Compound & Symmetry & Method & Remark & Result \\
\hline
SrCa3Y2O6 & Cm & HISS & - & unit cell volume 338.5 Å³; number of formula units Z 2 \\
ZrSrO3 & R3c & rigid-ion Morse (force field) & - & unit cell volume (hexagonal axes) 423.5 Å³; number of formula units Z 6; volume per atom 14.12 Å³ \\
La4SbO4I & Cmmm & PBE & - & unit cell volume (20 atoms) 460.0 Å³ \\
Al2Pd & Fm-3m & MEAM (force field) & - & unit cell volume (Z = 4) 188.1 Å³; volume per atom 15.68 Å³ \\
Co4CsGe3 & P4/mmm & r²SCAN+rVV10 & - & unit cell volume (Z = 1) 150.2 Å³; volume per atom 18.77 Å³ \\
Zn2K & Fd-3m & PBE & - & unit cell volume 600.2 Å³; number of formula units Z 8 \\
FeK2O3 & Pbcn & r²SCAN+U & - & unit cell volume 368.9 Å³; number of atoms in the cell 24 \\
B2 ReTi & - & r2SCAN & - & unit cell volume (Z = 1) 29.90 Å³ \\
HgCu3NiCo3 & P-6m2 & PET-OMat-S (machine-learned potential) & - & unit cell volume 100.3 Å³; number of formula units Z 1; volume per atom 12.54 Å³ \\
Zr4Se3S & C2 & r2SCAN & - & unit cell volume 313.4 Å³; number of formula units Z 2 \\
RbKAsOF5 & Imm2 & MS-PBEl & - & unit cell volume (18 atoms) 331.8 Å³ \\
Tl6Sb5Bi & P-4m2 & PBE & - & unit cell volume (12 atoms) 478.4 Å³; volume per atom 39.86 Å³ \\
Th4Gd2O11 & Cm & r2SCAN & - & unit cell volume 515.8 Å³; number of formula units Z 2; volume per atom 15.17 Å³ \\
In2La4O & I4/mmm & MACE-MPA-0 (machine-learned potential) & - & unit cell volume 412.9 Å³; number of formula units Z 2; volume per atom 29.49 Å³ \\
LuOI & R-3m & HSE06 & - & unit cell volume (hexagonal axes) 435.4 Å³; number of formula units Z 6 \\
Ni2GeSi & Pmn2_1 & PBEsol & - & unit cell volume 99.72 Å³; number of formula units Z 2 \\
UBa2Na2O2S4 & P-1 & PET-MAD-S 1.6 (machine-learned potential) & - & unit cell volume 257.4 Å³; number of formula units Z 1; volume per atom 23.40 Å³ \\
ZnAg5Mg4 & P4/mmm & PET-OMat-S (machine-learned potential) & - & unit cell volume 180.2 Å³; number of formula units Z 1 \\
ordered Hf1.5Ti0.5Rh & P4mm & mBEEF & - & unit cell volume (6 atoms) 103.9 Å³ \\
SnHfSr2O6 & P4/mbm & PBE & - & unit cell volume 276.6 Å³; number of atoms in the cell 20; volume per atom 13.83 Å³ \\
Ag3CuNi & Cm & r2SCAN & - & unit cell volume 147.1 Å³; number of formula units Z 2; volume per atom 14.71 Å³ \\
Ru3HfN4 & C2/m & r2SCAN & - & unit cell volume (16 atoms) 165.0 Å³; volume per atom 10.31 Å³ \\
InGaOs & I4mm & PBEsol & - & unit cell volume 97.11 Å³; number of atoms in the cell 6; volume per atom 16.18 Å³ \\
SnPbLi2S2Se2 & P2 & HSE06 & - & unit cell volume 384.4 Å³; number of atoms in the cell 16 \\
AlLa2SrC & P4/mmm & PBEsol & - & unit cell volume 138.2 Å³; number of formula units Z 1 \\
AuPd2Lu2YMg3 & Amm2 & PET-OMat-S (machine-learned potential) & - & unit cell volume 388.9 Å³; number of formula units Z 2 \\
Ni3Co2RuTa2 & Amm2 & r2SCAN & - & unit cell volume (Z = 2) 199.3 Å³ \\
Ni4PtFeMn2 & Cmmm & MACE-MPA-0 (machine-learned potential) & doubtful: it relaxed to a cell whose proportions differ from the given one's by over 8% & unit cell volume 196.5 Å³; number of formula units Z 2 \\
Ga3In3SbAs5 & Cm & PBEsol & - & unit cell volume 632.6 Å³; number of formula units Z 2 \\
ordered Ba0.5Ca0.5CuSi & P-3m1 & AM05 & - & unit cell volume 130.9 Å³; number of atoms in the cell 6 \\
RuMoNb2Ta2N6 & P-6 & LDA & - & unit cell volume (12 atoms) 131.4 Å³ \\
ordered Sn1.5Ge0.5O3 & R3 & r²SCAN+rVV10 & - & unit cell volume (hexagonal axes) 481.3 Å³; number of atoms in the cell 30; volume per atom 16.04 Å³ \\